formula & symmetry & method & unit cell volume (Z = 4) [Å³] \\
\hline
tetragonal Ni$_{5}$MgAs$_{4}$ & P4$_{2}$mc & r2SCAN+rVV10 & 558.0 \\
orthorhombic Zn$_{5}$Sr$_{2}$Ge & Cmcm & r²SCAN & 677.8 \\